Computed values

formula; symmetry; method; result
triclinic C10H4Cl2N2S; No. 2; rVV10; "conventional cell volume (Z = 2) 471.9 Å³; volume per atom 12.42 Å³"
tetragonal Na3ZnAlS4; No. 110; r2SCANh; "unit-cell volume 3063 Å³; number of atoms in the cell 144; volume per atom 21.27 Å³"
rhombohedral In2Al3AsP4; No. 160; GFN1-xTB (tight binding); "conventional cell volume (hexagonal axes, 30 atoms) 699.2 Å³; volume per atom 23.31 Å³"
trigonal Sn6CO2; No. 162; HISS; "volume of the conventional unit cell 178.8 Å³; number of formula units Z 1; volume per atom 19.86 Å³"
triclinic Pd2SiGeS8; No. 2; HSE06+D3(BJ); "cell volume V 213.5 Å³; number of formula units Z 1"
rhombohedral SnGeSeTe; No. 160; r2SCAN; "unit cell volume (hexagonal axes, 12 atoms) 337.9 Å³; volume per atom 28.15 Å³"
cubic Sr4P6N12Se; No. 217; r2SCAN; "conventional cell volume (46 atoms) 698.7 Å³; volume per atom 15.19 Å³"
Na3Sr2PaS6; C2/m; r2SCAN+rVV10; "unit cell volume 586.1 Å³; number of atoms in the cell 24"
monoclinic ZrReSn2S8; No. 12; r2SCAN+D3(BJ); conventional cell volume (24 atoms) 540.5 Å³
B2 PdCu; Pm-3m; PBEsol; conventional cell volume (Z = 1) 25.99 Å³
BaIn2As; P4mm; r2SCAN+rVV10; "unit-cell volume (4 atoms) 120.3 Å³; volume per atom 30.08 Å³"
triclinic MoRh4Pt4; No. 1; r2SCAN; conventional cell volume (Z = 1) 130.9 Å³